First-principles data

A complex of substitutional Mg on the Hf site and substitutional Mg on the Hf site in monoclinic HfO2 (space group P21/c) was studied in DFT-HSE06 (remark: the host may rearrange around Mg_Hf–Mg_Hf(0)), where its binding energy (positive if they attract) (between neutral defects) equals 0.76 eV.
N on O's site next to N on O's site in InGaZnO4 (space group P2/m) (an ordered alloy) was studied in DFT-HSE06 (remark: N_O–N_O(+4) can rearrange into a lower defect; N_O–N_O(+4) may not be converged; N_O(+4) may not be converged), where its binding energy (positive if they attract) (N_O(0) + N_O(+4) → N_O–N_O(+4)) equals 3.24 eV.